Computed values

| Crystal | Symmetry | System | Method | Result | experiment |
|---|---|---|---|---|---|
| BiSbP | P-1, No. 2 | - | r2SCAN+rVV10 | ΔE_hull 93 meV per atom; atomisation energy per atom 2.88 eV/atom; electronic density of states at the Fermi level N(E_F) 0.17 per eV per atom; bare electronic specific heat coefficient γ 1.23 mJ/(mol K²); crystallographic density D_x 6.97 g/cm3; formation energy with SOC 0.100 eV/atom | - |
| MoNi4As2 | P4_2/mnm, No. 136 | - | PBEsol+DMFT at 600 K with a fixed double counting | smaller of the magnetic-ion shares of the valence and conduction band edge states in DMFT, taken as 0 when no gap exists or a wide band sets it 0.00 %; electronic heat capacity coefficient by DMFT 12.32 mJ/(mol K²) | - |
| omega-Fe | - | - | PBEsol+DMFT | Sommerfeld coefficient γ 25.82 mJ/(mol K²) | Fe (Im-3m): Sommerfeld coefficient 5.02 mJ/(mol K²) (low-temperature linear term, rough value) |
| hcp Ru | - | +0.8% (0001) biaxial strain | PBEsol+DMFT | Sommerfeld coefficient γ 2.262 mJ/(mol K²) | unstrained Ru (P63/mmc): Sommerfeld coefficient 2.95 mJ/(mol K²) |
| Y3ScSb2 | Ibam, No. 72 | - | r2SCAN+rVV10 | ΔE_hull 13 meV per atom; atomisation energy per atom 4.80 eV/atom; electronic density of states at the Fermi level N(E_F) 0.63 per eV per atom; bare electronic specific heat coefficient γ 8.94 mJ/(mol K²); crystallographic density D_x 5.75 g/cm3; formation energy with SOC -0.998 eV/atom | - |
| LaPaO4 | I4_1/amd, No. 141 | - | r2SCAN, harmonic, at constant volume | lattice specific heat at 298 K in the harmonic approximation (r2SCAN) 122.4 J/(mol K) | - |
| Fe5NiAl6 | Cmmm, No. 65 | - | PBEsol+DMFT | Sommerfeld coefficient γ 59.63 mJ/(mol K²) | - |
| CoGe2 | Cmce, No. 64 | - | DFT (r2SCAN) | ΔE_hull 60 meV per atom; atomisation energy per atom 4.17 eV/atom; electronic density of states at the Fermi level N(E_F) 0.33 per eV per atom; bare electronic specific heat coefficient γ 2.37 mJ/(mol K²); crystallographic density D_x 8.00 g/cm3 | CoGe2 (face-centered orthorhombic): density 7.5 g/cm³ |
| Au6Ga2Al | C2/m, No. 12 | - | DFT (r2SCAN) | ΔE_hull 63 meV per atom; atomisation energy per atom 3.47 eV/atom; electronic density of states at the Fermi level N(E_F) 0.31 per eV per atom; bare electronic specific heat coefficient γ 6.57 mJ/(mol K²); crystallographic density D_x 13.95 g/cm3; formation energy with SOC -0.159 eV/atom | - |
| Tl3Cr2PaS6 | C2/m | - | DFT (r2SCAN) | ΔE_hull 26 meV per atom; atomisation energy per atom 4.15 eV/atom; electronic density of states at the Fermi level N(E_F) 0.36 per eV per atom; bare electronic specific heat coefficient γ 10.2 mJ/(mol K²); crystallographic density D_x 6.72 g/cm3; formation energy with SOC -1.027 eV/atom | - |
| YSAG (Y3Sc2Al3O12) | - | - | DFT (r2SCAN) | S_vib at 50 K 10 J/(mol K); S_vib at 100 K 58 J/(mol K); S_vib at 200 K 190 J/(mol K); S_vib at 298 K 318 J/(mol K); S_vib at 600 K 608 J/(mol K); S_vib at 1000 K 848 J/(mol K) | - |
| ScMgAu4Al2 | R-3m, No. 166 | - | DFT (r2SCAN) | ΔE_hull 64 meV per atom; atomisation energy per atom 3.92 eV/atom; electronic density of states at the Fermi level N(E_F) 0.37 per eV per atom; bare electronic specific heat coefficient γ 6.96 mJ/(mol K²); crystallographic density D_x 11.03 g/cm3; formation energy with SOC -0.619 eV/atom | - |
| Ce3W2N6 | I4/mmm | - | DFT (r2SCAN) | ΔE_hull 0.0 meV per atom; atomisation energy per atom 6.46 eV/atom; electronic density of states at the Fermi level N(E_F) 0.45 per eV per atom; bare electronic specific heat coefficient γ 11.6 mJ/(mol K²); crystallographic density D_x 9.44 g/cm3; formation energy with SOC -1.303 eV/atom | - |
| Ni3VSeS3 | R3m | - | DFT (r2SCAN) | ΔE_hull 12 meV per atom; atomisation energy per atom 4.42 eV/atom; electronic density of states at the Fermi level N(E_F) 0.32 per eV per atom; bare electronic specific heat coefficient γ 6.00 mJ/(mol K²); crystallographic density D_x 4.52 g/cm3 | - |
| BaCo2Ga6Al3 | P6/mmm | - | DFT (r2SCAN) | ΔE_hull 24 meV per atom; atomisation energy per atom 3.66 eV/atom; electronic density of states at the Fermi level N(E_F) 0.12 per eV per atom; bare electronic specific heat coefficient γ 3.5 mJ/(mol K²); crystallographic density D_x 6.04 g/cm3 | - |
| VMo | Pm-3m, No. 221 | - | PBEsol+DMFT | Sommerfeld coefficient γ 3.462 mJ/(mol K²) | - |
| K2UTe2Se | C2/m | - | r2SCAN+rVV10 | ΔE_hull 1 meV per atom; atomisation energy per atom 3.95 eV/atom; electronic density of states at the Fermi level N(E_F) 0.17 per eV per atom; bare electronic specific heat coefficient γ 2.34 mJ/(mol K²); crystallographic density D_x 5.18 g/cm3; formation energy with SOC -1.354 eV/atom | - |
| LaNi4Cu | Cmmm | - | DFT (r2SCAN) | ΔE_hull 11 meV per atom; atomisation energy per atom 4.62 eV/atom; electronic density of states at the Fermi level N(E_F) 0.73 per eV per atom; bare electronic specific heat coefficient γ 10.32 mJ/(mol K²); crystallographic density D_x 8.53 g/cm3 | LaNi4Cu (Haucke compound, P6/mmm): Sommerfeld coefficient 31.8 mJ/(mol K²) (polycrystal, low-temperature calorimetry) |
| Ir | P6_3/mmc, No. 194 | - | PBEsol with spin–orbit coupling | SC gap 0.13 meV; London magnetic penetration depth 30 nm; coherence length 620 nm; phonon-enhanced Sommerfeld coefficient 3.5 mJ/(K² mol of formula units); total DOS at the Fermi level (both spins) 1.00 per eV per atom; intraband plasma frequency Ω_p 7.9 eV | Ir (A1, Fm-3m): Sommerfeld coefficient 3.19 mJ/(mol K²) |
| Ge3TiO8 | P2/m, No. 10 | - | PET-OMAD-S (machine-learned potential) | minimum optical phonon frequency ω_min at the Γ point (imaginary modes negative) 117.4 cm-1; orientation-averaged linear thermal expansion coefficient α_L(300 K) 6.596 ×10⁻⁶ K⁻¹; thermodynamic Grüneisen parameter γ_th at 300 K 1.409; Cp (300 K) 215.8 J/(mol K); entropy at 298.15 K 184.8 J/(mol K) | - |
| Mg4B6O13 | I-43m, No. 217 | - | PBEsol, quasi-harmonic to first order, at constant pressure, with the electrons' part, if any | PBEsol specific heat at constant pressure at 300 K 317 J/(mol K) | - |
| Ca2ZnRhO5 | Cmc21 | - | DFT (r2SCAN) | ΔE_hull 47 meV per atom; atomisation energy per atom 4.91 eV/atom; electronic density of states at the Fermi level N(E_F) 0.16 per eV per atom; bare electronic specific heat coefficient γ 3.42 mJ/(mol K²); crystallographic density D_x 5.27 g/cm3 | - |
| Mg3Au2Bi | P4/mmm, No. 123 | - | DFT (r2SCAN) | ΔE_hull 62 meV per atom; atomisation energy per atom 2.81 eV/atom; electronic density of states at the Fermi level N(E_F) 0.30 per eV per atom; bare electronic specific heat coefficient γ 4.26 mJ/(mol K²); crystallographic density D_x 9.09 g/cm3; formation energy with SOC -0.433 eV/atom | - |
| AgAu5Zn | P4/mmm, No. 123 | - | DFT (r2SCAN) | ΔE_hull 33 meV per atom; atomisation energy per atom 3.15 eV/atom; electronic density of states at the Fermi level N(E_F) 0.29 per eV per atom; bare electronic specific heat coefficient γ 4.83 mJ/(mol K²); crystallographic density D_x 15.42 g/cm3; formation energy with SOC -0.080 eV/atom | - |